Simulation summary

## FeBr2 in R-3m
r2SCAN+rVV10 results
unit cell volume (hexagonal axes): 225.2 Å³
number of formula units Z: 3

## CsMg4Bi3 in #123
PBEsol+D3(BJ) results
volume of the unit cell: 246.7 Å³
number of formula units Z: 1

## Ta2Cr3 in #139
PBEsol results
conventional cell volume (10 atoms): 137.4 Å³
volume per atom: 13.74 Å³

## cubic AlP
LDA results
volume of the unit cell (Z = 4): 160.7 Å³

## Mg2ZnBe3As3H3 in #146
PBEsol results
cell volume V (hexagonal axes, Z = 3): 458.6 Å³
volume per atom: 12.74 Å³

## Sr3Pd4P4 in #47
r²SCAN results
volume of the unit cell: 217.8 Å³
number of formula units Z: 1

## Li3Ge in #193
r²SCAN results
unit cell volume (16 atoms): 268.5 Å³

## BaAlF5 in Cmcm
r²SCAN results
volume of the unit cell (28 atoms): 409.4 Å³

## Al3BS6 in #5
r²SCAN results
unit cell volume (20 atoms): 390.0 Å³

## EuAl2GaSi in #107
PBEsol results
cell volume V (Z = 2): 188.8 Å³

## Pt12Ga3Sn in P4/mmm
r²SCAN results
volume of the unit cell: 244.2 Å³
number of formula units Z: 1

## AuSn4 in #88
PET-MAD-S 1.6 (machine-learned potential) results
unit cell volume (Z = 4): 521.3 Å³